Calculated properties

Pt2TaGa (P4/mmm, tetragonal) by r²SCAN -> DOS(E_F) 0.74 per eV per atom
W(110)/ZrSiO4(101) (zircon type) by r²SCAN+rVV10 with HSE06 band edges -> barrier height Φ_Bn 2.22 eV
Pm-3m BaZrO3(100) on P63/mmc WSe2(0001) by r²SCAN+rVV10 with HSE06 band edges -> band offset VBM(film) − VBM(substrate) -1.14 eV, band offset CBM(film) − CBM(substrate) 2.12 eV
Fe2Co3Zn (Cmmm) by r²SCAN -> mean atoms-in-molecules (AIM) charge on Fe 0.28 e, mean atoms-in-molecules (AIM) charge on Co -0.21 e, mean atoms-in-molecules (AIM) charge on Zn 0.07 e
Ga8As7N (F-43m), at 600 K by r²SCAN -> median mean free path of heat-carrying phonons 65 nm, median v_g of heat-carrying phonons 2.5 km/s, median relaxation time τ of the heat carriers 27 ps
CdSn2S2Br2 (C2/m, monoclinic) by HSE06 -> calculated band gap E_g 2.38 eV
InSn(BF4)F2 (C2) by r²SCAN+rVV10 and r²SCAN -> ⟨ε_∞⟩ 2.53
2H-elemental silicon, (0001) slab, outermost layer Si, subsurface Si by r²SCAN -> average surface stress (f_xx + f_yy)/2 (positive in tension) -0.8 N/m
corundum-type Co4Nb2O9 by LDA (remark: in its own antiferromagnetic order) -> magnetic moment 0.00 μB/atom
largely disordered Al3Hf gate on a-HfO2, with 7 O/nm² at the interface by r²SCAN (remark: a learned potential made the glass; this method failed its lab check) -> EWF 3.396 eV
Heusler Co2MnSi, at a temperature of 300 K by r²SCAN -> median mean free path of heat-carrying phonons 28 nm, median v_g of heat-carrying phonons 3.2 km/s, median relaxation time τ of the heat carriers 10 ps
Sr3Al2Sn2 (Immm, orthorhombic), (100) slab, 11.1 Å thick film by rev-vdW-DF2 -> D(E) averaged from about 0.2 eV below to about 0.2 eV above E_F 0.771 states/eV per atom